[HSE06] rhombohedral Ni3Fe2Sb(PO4)6 [R3]: calculated single-spin-channel band gap = 2.79 eV
[r2SCAN + SOC] tetragonal ScMn4P2 [P42/mnm]: μ_orb of Sc (spins ∥ c) = -0.003 Bohr magnetons, μ_orb of Sc (spins ∥ a) = -0.001 Bohr magnetons
[r2SCAN] SrZnGa2Ge [Imm2]: absorptive part of the interband relative permittivity at 0.5 eV = 56, absorptive part of the interband relative permittivity at 0.75 eV = 23, absorptive part of the interband relative permittivity at 1 eV = 18, absorptive part of the interband relative permittivity at 1.25 eV = 15, absorptive part of the interband relative permittivity at 1.5 eV = 21, absorptive part of the interband relative permittivity at 2 eV = 25
[r2SCAN+rVV10 shifted to the HSE06 gap] RuBr3 [Pmmn]: real part of the refractive index for E ∥ a at 589 nm = 3.20, refractive index n_b at 589 nm = 2.30, refractive index for 589 nm light polarised parallel to the c-axis = 2.27